Computed values

Calculations on La2Fe5Si4 (Fmmm, No. 69) with r2SCAN meta-GGA yield a θ_CW of 891 K.